trigonal Ge₂Sb₂Te₅ was studied in r2SCAN+rVV10, where its formation energy relative to the convex hull equals 29 meV/atom, its crystal binding energy relative to isolated atoms equals 2.99 eV per atom, its density of states at the Fermi energy equals 0.06 per eV per atom, its unenhanced Sommerfeld coefficient γ equals 1.26 mJ/(mol K²), its ρ_calc equals 6.27 g/cm3 and its DFT+SOC formation energy equals -0.070 eV per atom. As measured, Ge2Sb2Te5 (P-3m1) has a density of 6.35 g/cm³ (trigonal, single crystal, X-ray density) and a formation enthalpy of -96.16 kJ/mol, or -0.1107 eV/atom (layered tetradymite-like, 298 K, silver-saturated, extrapolated from 455-505 K, EMF of galvanic cells).
Nd2Zn5Sn (Cmcm) was studied in DFT-r2SCAN (remark: 4f levels left out), where its formation energy relative to the convex hull equals 0.0 meV/atom, its density of states at the Fermi energy equals 0.40 per eV per atom, its unenhanced Sommerfeld coefficient γ equals 7.52 mJ/(mol K²), its ρ_calc equals 7.41 g/cm3 and its DFT+SOC formation energy equals -0.515 eV per atom.
Sc6PtAu5 (Immm) was studied in DFT-r2SCAN, where its formation energy relative to the convex hull equals 6 meV/atom, its crystal binding energy relative to isolated atoms equals 4.84 eV per atom, its density of states at the Fermi energy equals 0.58 per eV per atom, its unenhanced Sommerfeld coefficient γ equals 16.4 mJ/(mol K²), its ρ_calc equals 10.51 g/cm3 and its DFT+SOC formation energy equals -0.954 eV per atom.
Within r2SCAN+rVV10, InTiTe₂ (P-3m1) is found to have a formation energy relative to the convex hull of 80 meV/atom, a crystal binding energy relative to isolated atoms of 3.72 eV per atom, a density of states at the Fermi energy of 0.38 per eV per atom, an unenhanced Sommerfeld coefficient γ of 3.64 mJ/(mol K²), a ρ_calc of 6.24 g/cm3 and a DFT+SOC formation energy of -0.571 eV per atom.
TaNbS (P4/nmm) was studied in DFT-r2SCAN, where its formation energy relative to the convex hull equals 9 meV/atom, its crystal binding energy relative to isolated atoms equals 6.55 eV per atom, its density of states at the Fermi energy equals 0.64 per eV per atom, its unenhanced Sommerfeld coefficient γ equals 4.50 mJ/(mol K²), its ρ_calc equals 9.79 g/cm3 and its DFT+SOC formation energy equals -0.770 eV per atom.
Mg2In (Pnma) was studied in DFT-r2SCAN, where its formation energy relative to the convex hull equals 11 meV/atom, its crystal binding energy relative to isolated atoms equals 2.06 eV per atom, its density of states at the Fermi energy equals 0.36 per eV per atom, its unenhanced Sommerfeld coefficient γ equals 2.58 mJ/(mol K²) and its ρ_calc equals 4.02 g/cm3.
Within DFT-r2SCAN, Pd6SnTe (P4/mmm) is found to have a formation energy relative to the convex hull of 65 meV/atom, a crystal binding energy relative to isolated atoms of 4.09 eV per atom, a density of states at the Fermi energy of 0.62 per eV per atom, an unenhanced Sommerfeld coefficient γ of 11.68 mJ/(mol K²), a ρ_calc of 11.18 g/cm3 and a DFT+SOC formation energy of -0.315 eV per atom.
CrAl (P4/nmm) was studied in DFT-r2SCAN, where its formation energy relative to the convex hull equals 138 meV/atom, its crystal binding energy relative to isolated atoms equals 3.63 eV per atom, its density of states at the Fermi energy equals 0.36 per eV per atom, its unenhanced Sommerfeld coefficient γ equals 1.72 mJ/(mol K²) and its ρ_calc equals 4.82 g/cm3.
Within DFT-r2SCAN, Mg₆Ni₇Al₁₆ (Fm-3m) is found to have a formation energy relative to the convex hull of 0.0 meV/atom, a crystal binding energy relative to isolated atoms of 3.86 eV per atom, a density of states at the Fermi energy of 0.29 per eV per atom, an unenhanced Sommerfeld coefficient γ of 19.7 mJ/(mol K²) and a ρ_calc of 3.84 g/cm3.
Within DFT-r2SCAN, Fe3Co (I4/mmm) is found to have a formation energy relative to the convex hull of 11 meV/atom, a crystal binding energy relative to isolated atoms of 4.80 eV per atom, a density of states at the Fermi energy of 0.35 per eV per atom, an unenhanced Sommerfeld coefficient γ of 3.28 mJ/(mol K²) and a ρ_calc of 8.21 g/cm3.
CaRh₂SiP (I4mm) was studied in DFT-r2SCAN, where its formation energy relative to the convex hull equals 0.0 meV/atom, its crystal binding energy relative to isolated atoms equals 5.29 eV per atom, its density of states at the Fermi energy equals 0.54 per eV per atom, its unenhanced Sommerfeld coefficient γ equals 6.40 mJ/(mol K²) and its ρ_calc equals 6.30 g/cm3.
CaAm₂(BO₃)₂ (C2/m) was studied in DFT-r2SCAN, where its formation energy relative to the convex hull equals 39 meV/atom, its crystal binding energy relative to isolated atoms equals 6.21 eV per atom, its density of states at the Fermi energy equals 0.03 per eV per atom, its unenhanced Sommerfeld coefficient γ equals 0.8 mJ/(mol K²), its ρ_calc equals 7.73 g/cm3 and its DFT+SOC formation energy equals -2.893 eV per atom.